Computed values

Calculations on K2CuF2Br2 [C2/m] with HSE06 yield a unit-cell volume (14 atoms) of 324.8 Å³.

With LDA, we obtain for lonsdaleite-type tin a cell volume V (4 atoms) of 135.4 Å³.

With r2SCAN, we obtain for InPS [P213] a unit cell volume of 256.7 Å³ and a number of atoms in the cell of 12.

Calculations on Ti4ZnB4 [Immm] with r2SCAN yield a unit cell volume of 195.7 Å³ and a number of atoms in the cell of 18.